| formula | space group | method | remark | result |
|---|---|---|---|---|
| Pu2Pt2Sn | P4/mbm | PBEsol | other calculations of this phase find no net moment | total spin moment per formula unit 10.22 μB |
| Na2CrSiO5 | Pmmn | PBE+U | another spin order may be lower | magnetic moment 2.00 μB/formula unit |
| L12-ordered NiPt3 | - | r²SCAN | - | total spin moment per formula unit 0.00 μB |
| FePdNi4 | C2/m | PBEsol+SOC | - | magnetic moment per formula unit 5.57 μB |
| AlOBr | Pca2_1 | rev-vdW-DF2 | - | magnetic moment per formula unit 0.00 μB |
| Co2CuAl | P4/mmm | r²SCAN | another spin order may be lower | net magnetic moment 2.60 μB per formula unit |
| CsHgBrCl2 | P4/mbm | r2SCAN+rVV10 | - | net moment per formula unit 0.00 μB |
| NpMoB4 | Pbam | r²SCAN | the magnetic order is undecided | magnetic moment 0.00 μB per formula unit |
| ZnBeO2 | I-42d | HSE06 | - | magnetic moment 0.00 μB per formula unit |
| heazlewoodite-type Ni3Se2 | - | r2SCAN+rVV10 | - | magnetic moment 0.00 μB per formula unit |
| BaSn3O4 | P-62c | HSE06 | - | total magnetic moment 0.00 μB per formula unit |
| Cu(OH)F | P2_1/c | r2SCAN+rVV10 | - | magnetic moment 0.00 μB per formula unit |
| SrC2 | P2/c | r²SCAN | - | net magnetic moment 0.00 μB per formula unit |
| Cs2KMoBr3Cl3 | Fmm2 | r²SCAN | another spin order may be lower | total magnetic moment 3.0 μB/formula unit |
| Li2Co2(SO4)3 | I-4 | r2SCAN+U | - | net magnetic moment per formula unit 0.00 μB |
| Bi2TeS2 | R3m | r²SCAN | - | net moment per formula unit 0.00 μB |
| Fe2NiSn3 | Cmmm | r²SCAN | - | total spin moment 0.00 μB/formula unit |
| Pb2ZnMoO6 | R3 | r2SCAN+U | - | magnetic moment per formula unit 0.00 μB |
| V3S4 | C2/m | PBEsol | not the ground state | net moment 1.78 μB/formula unit |
| La2ZnPtO6 | P21/c | PBE | - | total magnetic moment 0.00 μB/formula unit |
| Ta4SiO12 | I-4 | r²SCAN | - | net magnetic moment 0.00 μB per formula unit |
| Mn2Fe4Al3Sn3 | Imm2 | PBEsol | another spin order may be lower | net magnetic moment per formula unit 11.23 μB |
| LiFePO4 | Pnma | AM05 | in its own antiferromagnetic order | net moment 0.00 μB per formula unit |
| La5Fe3Al2 | I213 | r²SCAN | - | magnetic moment 0.00 μB/formula unit |
| K2LiScF6 | Fm-3m | PBE | - | net magnetic moment per formula unit 0.00 μB |
| Li5VB4 | R-3m | r²SCAN | - | magnetic moment per formula unit 0.00 μB |
| TaNb2GaC2 | P63/mmc | r²SCAN | - | total magnetic moment 0.00 μB/formula unit |
| CsMnHfF7 | Cmcm | r²SCAN | another spin order may be lower | net moment 5.0 μB per formula unit |
| LuTi2Si | Cmcm | r²SCAN | - | total magnetic moment per formula unit 0.22 μB |
| CsDyO2 | P6_3/mmc | HSE06 | 4f moments left out | total spin moment 0.00 μB/formula unit |
| Lu2ZrO5 | C2/c | r²SCAN | - | net magnetic moment per formula unit 0.00 μB |
| NaInP2 | P2_1 | r2SCAN+rVV10 | - | net magnetic moment 0.00 μB per formula unit |